DFT results

- SrEuZr2O6 (space group Cmmm): r²SCAN unit cell volume 278.2 Å³, number of atoms in the cell 20, volume per atom 13.91 Å³
- MgScCu2Ag2 (space group Imm2): r²SCAN unit cell volume (12 atoms) 200.6 Å³, volume per atom 16.71 Å³
- rock salt terbium monoselenide (space group Fm-3m): PBEsol cell volume (Z = 4) 189.1 Å³
- Cu3Sn (space group P6_3/mmc): r²SCAN conventional cell volume (Z = 2) 112.5 Å³
- ScInN2 (space group P4/mmm): PBEsol unit cell volume 47.68 Å³, number of formula units Z 1
- Li2PbSn (space group F-43m): sX-LDA unit cell volume 376.2 Å³, number of atoms in the cell 16, volume per atom 23.51 Å³
- Co4RhPt3 (space group R-3m): r²SCAN unit cell volume (hexagonal axes, Z = 3) 317.0 Å³
- Al3PAsSb (space group P3m1): PET-OMAD-S+D3(BJ) (machine-learned potential) cell volume (6 atoms) 139.3 Å³
- EuLuCuS3 (space group Cmcm): PBE+U cell volume (Z = 4) 505.9 Å³, volume per atom 21.08 Å³
- BaBeP (space group P-6m2): PBEsol unit cell volume 62.01 Å³, number of atoms in the cell 3
- V2ReC (space group P63/mmc): r²SCAN unit cell volume 92.72 Å³, number of formula units Z 2
- Zn7S6Se (space group Imm2): Stillinger-Weber (force field) volume of the unit cell 568.4 Å³, number of atoms in the cell 28
- BaCa2PBi (space group P4mm): vdW-DF3-opt2 unit cell volume (5 atoms) 187.2 Å³
- Li4Cu2S3 (space group Fmmm): r2SCAN+D4 conventional cell volume (Z = 4) 576.7 Å³
- NaMnAsPO7 (space group P1): r²SCAN unit cell volume 127.1 Å³, number of formula units Z 1
- Sc12Co6Bi (space group Im-3): r²SCAN unit cell volume 730.0 Å³, number of atoms in the cell 38